First-principles data

Formula  Space group  Case  Functional  Remark  Result  experimental value
Ba4RhSbO8  Cmmm  -  HSE06 + spin-orbit coupling  -  intrinsic electron or hole concentration at 900 K 3.7e+15 cm^-3  -
zinc-blende BP  F-43m  -  HSEsol  -  TO phonon wavenumber at the Brillouin zone centre 850 1/cm  zone-centre TO phonon = 101.7 meV (zincblende, 300 K)
CoAl2S4  Fd-3m  -  r2SCAN  -  computed energy gap 1.21 eV  -
Zr3GeO8(101) with a silver(111) overlayer  -  -  r²SCAN+rVV10 with HSE06 band edges  this method failed a lab check: a barrier's change between two metals on one substrate  electron injection barrier 2.27 eV; hole injection barrier 3.45 eV  -
MnNbO4  Pm  -  r²SCAN+U  -  stiffness matrix element C11 158 GPa; stiffness matrix element C12 81.5 GPa; stiffness matrix element C13 46.5 GPa; stiffness matrix element C22 328 GPa; stiffness matrix element C23 81.2 GPa; stiffness matrix element C33 201 GPa  -
CuMg30AlO32  P4/mmm  -  r2SCAN  without LO-TO splitting  maximum zone-center phonon frequency (no LO-TO splitting) 650 1/cm  -
NiIr3  Imm2  -  r2SCAN  -  magnitude of m_s(Ni) with SOC 0.98 μ_B; magnitude of m_s(Ir) with SOC 0.31 μ_B; spin contribution to the total magnetic moment with SOC 1.86 μB per formula unit  -
Cs2TlVOF5  I4mm  -  r²SCAN+U  -  effective mass of holes in the a–b plane 46 m_0  -
Ba4Ag3Ga  Pmm2  -  r2SCAN  -  average Bader charge of Ba 1.09 e; average Bader charge of Ag -1.09 e; average Bader charge of Ga -1.10 e  -
Li2MnC  P6/mmm  -  r2SCAN  -  net magnetic moment μ 0.00 Bohr magnetons per atom  -
ordered ZnTe0.2Se0.8  R3m  holes  HSE06 + spin-orbit coupling  -  absolute Seebeck coefficient S(T = 600 K) at doping level N = 1e+18 cm⁻³ 456 μV/K; absolute Seebeck coefficient S(T = 600 K) at doping level N = 1e+19 cm⁻³ 259 μV/K; absolute Seebeck coefficient S(T = 600 K) at doping level N = 1e+20 cm⁻³ 78 μV/K  -
LaPd3Si  P4mm  -  r2SCAN  -  main component V_zz of the EFG tensor at La -1.40 ×10²¹ V/m²; (V_xx − V_yy)/V_zz at the La site 0.00; unsigned quadrupole coupling constant (QCC) of La 6.99 MHz; max. NQR freq. (La) 1.50 MHz; main component V_zz of the EFG tensor at Si -1.10 ×10²¹ V/m²; (V_xx − V_yy)/V_zz at the Si site 0.00  -
Ba2MnTaO6  C2/c  -  r²SCAN+U  -  magnitude of m_s(Mn) with SOC 3.40 μ_B  -
ordered CdSi0.5Ge0.5O3  R3  -  PBEsol  -  CBM effective mass 0.24 m_0  -
NiTh(PO4)2  P-3m1  -  r²SCAN+U  -  E_hull 38 meV atom⁻¹; volumetric mass density 5.31 g/cm3; formation energy E_f calculated with spin–orbit coupling (SOC) -2.777 eV per atom  -
MgZnPdO4  Imma  at 300 K  r2SCAN  -  median heat-carrier MFP 180 nm; median heat-carrier speed 3.5 km/s; median τ_ph (heat carriers) 40 ps  -